ensemble Monte Carlo (on r2SCAN's valleys corrected by HSE06) run on Ag2ZnSnS4 in I-42m finished: (v_peak − v_d(2E_peak))/v_peak for electrons = 24 %, electron peak velocity v_peak = 1.67 10⁷ cm/s, E-field to attain 90% of max. electron velocity = 30 kV/cm, Monte Carlo electron mobility along the field = 780 cm2/V·s, electric field at peak electron drift velocity = 43 kV/cm, mean electron energy ⟨E⟩ (F = 100 kV/cm) = 0.518 eV
ensemble Monte Carlo (on r2SCAN's valleys corrected by HSE06) run on BaGa₂SiS₆ in P1 finished: (v_peak − v_d(2E_peak))/v_peak for electrons = 21 %, electron peak velocity v_peak = 1.06 10⁷ cm/s, E-field to attain 90% of max. electron velocity = 140 kV/cm, Monte Carlo electron mobility along the field = 87 cm2/V·s, electric field at peak electron drift velocity = 200 kV/cm, mean electron energy ⟨E⟩ (F = 100 kV/cm) = 0.067 eV